Rh1 Ru1 Se4 Ti1 [Cm] | DFT-r2SCAN | D(E$_F$): 0.56 per eV per atom
Ni1 Rh2 Te4 [C2/m] | DFT-r2SCAN | D(E$_F$): 0.31 per eV per atom
Mn4 Sc1 W1 [F-43m] | DFT-r2SCAN | D(E$_F$): 0.94 per eV per atom
La1 Ni2 Y3 [C2/m] | DFT-r2SCAN | D(E$_F$): 0.90 per eV per atom
Mn2 Ru1 Si1 [Pmm2] | DFT-r2SCAN | D(E$_F$): 0.53 per eV per atom
Ca2 Mn7 P4 [Pmn2$_1$] | DFT-r2SCAN | D(E$_F$): 0.68 per eV per atom
Ge2 La5 Sn1 [I4/mcm] | DFT-r2SCAN | D(E$_F$): 0.86 per eV per atom
Mn1 Ni1 P6 [C2/m] | DFT-r2SCAN | D(E$_F$): 0.19 per eV per atom
Ba2 Cu6 La1 [P6/mmm] | DFT-r2SCAN | D(E$_F$): 0.62 per eV per atom
Fe1 V1 Zr1 [Amm2] | DFT-r2SCAN | D(E$_F$): 0.76 per eV per atom
Ag1 Cu2 Pd3 [P4/mmm] | DFT-r2SCAN | D(E$_F$): 0.47 per eV per atom
Rh2CuSb [I4/mmm] | DFT-r2SCAN | D(E$_F$): 0.32 per eV per atom
Sr16Cu8O16(BO3)(CO3)7 [P1] | DFT-r2SCAN | D(E$_F$): 0.058 per eV per atom
Se3 Y1 [Cmcm] | r2SCAN+rVV10 | D(E$_F$): 0.18 per eV per atom
Au2 Nb1 Pd2 [C2/m] | DFT-r2SCAN | D(E$_F$): 0.37 per eV per atom
MnNi14Ge [P4/mmm] | DFT-r2SCAN | D(E$_F$): 1.16 per eV per atom